First-principles data

Calculations on ordered Al₀.₅In₀.₅Se₂ (space group #12) with r²SCAN+D3(BJ) yield a mean In–neighbor distance (5 nearest neighbors) of 2.697 Å and a mean Al–neighbor distance (5 nearest neighbors) of 2.554 Å.